Simulation summary

Sr₂AgO₂I in No. 166; SCAN; hole conductivity effective mass (directional harmonic mean) 0.729 mₑ; median energy of optical transitions 7.217 eV
La₃Te₄Br in No. 62; r²SCAN+rVV10; E_hull 0.0 meV/atom; E_coh 4.99 eV per atom; density 6.46 g/cm3; formation enthalpy with spin-orbit coupling -1.960 eV per atom
SrTa₂O₆ (strontium metatantalate) in No. 162, (101̄0)-plane biaxial strain: +2.4%, cell clamped out of plane; DFT (r2SCAN) (remark: doubtful); effective mass of electrons 2.75 mₑ
Ag₄GaAl₂ in No. 156; DFT (r2SCAN); single-crystal elastic constant C11 135 GPa; single-crystal elastic constant C12 86.8 GPa; single-crystal elastic constant C13 69.3 GPa; single-crystal elastic constant C33 173 GPa; single-crystal elastic constant C44 31.0 GPa; single-crystal elastic constant C14 0.5 GPa
YGa2Ge2 in P-3m1, on the lattice of YAl2Ge2; DFT (LDA); calculated energy gap 0.00 eV
Pd6Cu5S in Immm; DFT (r2SCAN); average Bader charge of Pd -0.14 e; average Bader charge of Cu 0.24 e; average Bader charge of S -0.36 e
NiPtZn₂ in No. 59; DFT (r2SCAN); average Bader charge of Ni 0.01 e; average Bader charge of Pt -0.99 e; average Bader charge of Zn 0.49 e
Ba₃Sc₂F₁₂ in No. 71; DFT (r2SCAN); magnetization M 0.00 μB per atom
Nb(110) on Sn-ended Zr2SnC(0001) (211 MAX structure); r²SCAN+rVV10; reversible work per unit area to separate the interface into two free surfaces 3.32 J/m^2; work of adhesion (capped at twice the metal surface energy) 3.32 J/m^2; contact angle θ 70.2 °; equilibrium interface separation deq 2.38 Å
Y₅Mo₂O₁₂ in No. 12; r²SCAN+U; ratio of bulk modulus to shear modulus 2.19; longitudinal speed of sound 7.08 km/s; sound velocity vT (shear mode) 3.77 km/s; mean sound velocity vm 4.21 km/s; Debye temperature 531 K; κL,min 1.5 W m-1 K-1
Zr₃TaC₂N₂ in No. 166; BLYP; calculated energy gap 0.00 eV
YSi₂ (yttrium disilicide) in No. 139; DFT (LDA); minimum optical phonon frequency ω_min at the Γ point (imaginary modes negative) 183.9 cm^-1
YNi₄As₂ in No. 136; DFT (r2SCAN); TCR at 300 K 0.36 % per K; electrical resistivity at 77 K 6.0 μΩ·cm; 300 K resistivity of a 8 nm line along the most conductive of the three axes 35 μΩ·cm; current-weighted average electron MFP ⟨ℓ⟩ at 300 K 4.6 nm; Drude lifetime τD at T = 300 K 15 fs; electronic thermal conductivity κe at 300 K estimated using the Wiedemann-Franz law 18 W m-1 K-1
Rb₂AcPaTe₄ in No. 10; r²SCAN+rVV10; magnetization M 0.00 μB per atom
NaBa4CuO4(CO3)2 in I-42m; DFT (r2SCAN); wavenumber of the highest-lying longitudinal polar phonon 1482 cm^-1
In₀.₆₆Zn₀.₃₄O₁.₃₃ glass; r²SCAN+rVV10 (remark: a learned potential made the glass); density 6.46 g/cm3